DFT results

We ran r²SCAN on Ba3SrCuO5 [Imm2, orthorhombic] and found that its largest atomic moment is 0.43 μB, its magnetisation is 0.00 T and its lead of parallel spins over the best other order is -69 meV per magnetic atom.